Calculated properties

MS1 run on RuPdP (F-43m) finished: unit-cell volume = 169.7 Å³, number of formula units Z = 4
PBE+D3(BJ) run on SnO (tin monoxide) (Pmn2₁) finished: unit cell volume (4 atoms) = 74.17 Å³